DFT results

ScMoO4 (Pbcn) | r²SCAN+U | total magnetic moment per formula unit 0.00 μB
Bi₂MgTeO₆ (R3̄) | DFT-r2SCAN | magnetic moment 0.00 μB per formula unit
K₂SnNb₃O₉ (P3m1) | DFT-PBEsol | net magnetic moment 0.00 μB per formula unit
Fe2Cu3Ge (P63/mmc) | OFR2 (remark: another spin order may be lower) | magnetic moment 5.28 μB per formula unit
Cu₂GaSe₂S (Cc) | DFT-HSE06 | magnetic moment 0.00 μB/formula unit
Ca₃Zn₂Ge₃ (Cmcm) | DFT-r2SCAN | magnetic moment 0.00 μB/formula unit
RbFeOF2 (Cm) | r²SCAN+U | total spin moment per formula unit 0.00 μB
K₂Tl₃Mo₂I₁₁ (C2/m) | r²SCAN+U | magnetic moment 0.00 μB per formula unit
SnSb₂Te₃ (P3m1) | DFT-r2SCAN | net magnetic moment 0.00 μB per formula unit
Ti₁₅SiO₃₂ (I4̄m2) | r²SCAN+U | net moment 0.00 μB per formula unit
V₅Ru₂Os (I4/mmm) | r²SCAN+rVV10 | net moment 0.00 μB/formula unit
SbAsI6 (R3) | r²SCAN+rVV10 | magnetic moment 0.00 μB per formula unit
Y6Bi5Te (C2/m) | r²SCAN+rVV10 | magnetic moment 0.00 μB/formula unit
Sc₂I₃Br (C2/m) | r²SCAN+rVV10 | total spin moment per formula unit 0.00 μB
YCuAlP (P4/nmm) | r²SCAN+rVV10 | magnetic moment per formula unit 0.00 μB
FeIr₂ (C2/m) | HSE12s (remark: not the ground state) | net moment 4.31 μB per formula unit
LiAgMnF₄ (P4₁22) | PBE+U (remark: another spin order may be lower) | magnetic moment 5.00 μB per formula unit
EuAg₅ (F4̄3m) | PBEsol+U (remark: another spin order may be lower) | total magnetic moment per formula unit 7.28 μB
KMoOCl₅ (C2/m) | rev-vdW-DF2 | magnetic moment per formula unit 0.00 μB
NaMnF3 (Pnma) | optB86b-vdW (remark: in its own antiferromagnetic order) | total magnetic moment 0.00 μB per formula unit
CsCl-type CuZr | DFT-PBE (remark: doubtful) | net magnetic moment per formula unit 0.35 μB
Na₂PdH₆ (P4₂/mnm) | DFT-r2SCAN | net moment 0.00 μB/formula unit
L10 CoPt (P4/mmm) | DFT-PBE | magnetic moment 2.3 μB/formula unit
Ca₃Pd₂Zn₂As₄ (P3̄m1) | DFT-r2SCAN | total spin moment 0.00 μB/formula unit